First-principles data

1. Cu4RhHf (F-43m, no. 216): r2SCAN formation energy -0.3 eV per atom